Q: What does r²SCAN with HSE06 band edges give for a vacant O site in alpha-hafnium tungstate (4a site at x = 0.48, y = 0.48, z = 0.48, growth conditions giving the lowest defect formation energy) (remark: further charges may be stable)?
A: The formation energy at the VBM for charge state +2 is -5.20 eV, the formation energy at the VBM for charge state +1 is -1.96 eV and the formation energy at the VBM for charge state 0 is 3.25 eV.

Q: What does DFT (r2SCAN) give for AgAu4CaIn2 [R-3m]?
A: The position of the highest-frequency peak in the indium NQR spectrum is 26.8 MHz.